Computed values

vdW-DF3-opt2 gives half-Heusler LiCdSb a volume of the conventional unit cell of 295.8 Å³ and a number of formula units Z of 4.
MACE-MPA-0 (machine-learned potential) gives InGa3P4 in P-4m2 a unit cell volume of 178.5 Å³ and a number of formula units Z of 1.
AM05 predicts that LaAuSi2 in R-3m has a unit cell volume (hexagonal axes) of 241.6 Å³ and a number of atoms in the cell of 12.
PET-OMAD-S (machine-learned potential) predicts that Cd3Pt4In in I4/mmm has a volume of the conventional unit cell (Z = 2) of 268.7 Å³.
r2SCAN gives PdAuZn4 in C2/m a cell volume (Z = 2) of 187.0 Å³.
r2SCAN+rVV10 gives Cu2MgGeTe4 in I-42m a unit cell volume (16 atoms) of 448.3 Å³ and a volume per atom of 28.02 Å³.
optB88-vdW gives ZnPtPd2 in P4/mmm a volume of the unit cell of 60.59 Å³ and a number of formula units Z of 1.
PBEsol gives Cd3PbSeTe3 in R3m a cell volume (hexagonal axes) of 840.3 Å³ and a number of atoms in the cell of 24.
PBEsol gives ScAs in Cmcm a volume of the conventional unit cell (16 atoms) of 322.6 Å³.
r2SCAN+rVV10 gives K2MgCr2O8·2H2O in P-1 a conventional cell volume (19 atoms) of 226.7 Å³.
PBEsol gives bcc K a cell volume of 141.6 Å³, a number of atoms in the cell of 2 and a volume per atom of 70.79 Å³.
r2SCAN gives Li3LaSb2 in P-3m1 a cell volume (Z = 1) of 139.5 Å³ and a volume per atom of 23.24 Å³.
PBEsol predicts that Ba2BiNbO6 in Amm2 has a volume of the conventional unit cell (Z = 2) of 333.2 Å³.
r2SCAN predicts that Hf2Ta2NbC5 in R3m has a unit cell volume (hexagonal axes, 30 atoms) of 349.5 Å³.
vdW-DF-cx gives PbCdI4 in P2/m a conventional cell volume (6 atoms) of 230.9 Å³ and a volume per atom of 38.49 Å³.
r2SCAN+rVV10 predicts that La3SnO6 in R-3 has a volume of the unit cell (hexagonal axes, Z = 6) of 1041 Å³.
r2SCAN gives 2H-AgAlO2 a volume of the conventional unit cell (8 atoms) of 88.06 Å³.
r2SCAN+rVV10 gives NbWS in P4/nmm a volume of the conventional unit cell of 98.64 Å³ and a number of formula units Z of 2.
HSEsol predicts that CaMgRu2O6 in P312 (remark: not the ground state; doubtful) has a volume of the unit cell of 118.2 Å³, a number of atoms in the cell of 10 and a volume per atom of 11.82 Å³.
r2SCAN predicts that MgCN2 in R-3m has a unit cell volume (hexagonal axes, 12 atoms) of 129.6 Å³.
PBE predicts that MgPb in Pmma has a volume of the conventional unit cell of 106.2 Å³, a number of atoms in the cell of 4 and a volume per atom of 26.55 Å³.
PET-MAD-S 1.6 (machine-learned potential) predicts that zincblende GaSb has a cell volume (Z = 4) of 231.3 Å³ and a volume per atom of 28.91 Å³.
PET-OMat-S (machine-learned potential) predicts that TiNb3Ru6Al2 in P-3m1 has a unit cell volume (Z = 1) of 180.7 Å³.
PBEsol predicts that InGaAsP3 in P3m1 has a unit cell volume of 134.3 Å³ and a number of formula units Z of 1.
LAK gives RbC8 in Fddd a volume of the unit cell (Z = 8) of 976.3 Å³.
PBEsol predicts that Sr3V2O8 in R-3m has a unit cell volume (hexagonal axes) of 540.0 Å³, a number of formula units Z of 3 and a volume per atom of 13.85 Å³.
r2SCAN gives As in Pmmn a cell volume V (12 atoms) of 326.2 Å³.
r2SCAN gives Hg5Se4S in R3m a conventional cell volume (hexagonal axes) of 864.9 Å³ and a number of atoms in the cell of 30.
PET-MAD-S 1.6 (machine-learned potential) gives SnGe3RuP4 in P1 a unit cell volume of 172.6 Å³ and a number of formula units Z of 1.
PET-MAD-S 1.6 (machine-learned potential) predicts that Au3PSe4 in Pmn21 has a conventional cell volume (16 atoms) of 389.7 Å³.
r2SCAN+D3(BJ) gives zinc-blende GaN in F-43m a unit cell volume (8 atoms) of 92.88 Å³.
r2SCAN gives MnFe2Ir in P4/mmm a unit cell volume (Z = 1) of 51.40 Å³.